trigonal CoIrAsO$_6$ (space group P$\bar{3}$1c, no. 163) by r²SCAN+U → heat capacity C$_v$ at 50 K 19.8 J/(mol K), heat capacity C$_v$ at 100 K 58.5 J/(mol K), heat capacity C$_v$ at 200 K 124.2 J/(mol K), heat capacity C$_v$ at 298 K 163.8 J/(mol K), heat capacity C$_v$ at 600 K 205.2 J/(mol K), heat capacity C$_v$ at 1000 K 216.9 J/(mol K)